Task: estimate the r²SCAN result for Fe5AlSi4 in R-3m.
Answer: total magnetic moment per atom 0.00 μB per atom

Q: What does r²SCAN give for CuTi(PO4)2 in P21/m?
A: The energy offset ΔE to the next same-spin valence band is 0.00 eV.

Task: estimate the r²SCAN with spin–orbit coupling result for hole transport in triclinic KH$_2$PO$_4$ (potassium dihydrogen phosphate) in P$\bar{1}$ (remark: The holes are so heavy that they may hop rather than move in bands, which the calculation assumes).
Answer: Seebeck coefficient at 300 K and a carrier concentration of 1e+18 cm⁻³ 740 μV/K, Seebeck coefficient at 300 K and a carrier concentration of 1e+19 cm⁻³ 541 μV/K, Seebeck coefficient at 300 K and a carrier concentration of 1e+20 cm⁻³ 342 μV/K and Seebeck coefficient at 300 K and a carrier concentration of 1e+21 cm⁻³ 137 μV/K

Task: estimate the r²SCAN result for MgLa2GeO6 in R-3 (at 5 GPa).
Answer: lowest zone-center optical phonon frequency (negative if imaginary) 44.43 cm⁻¹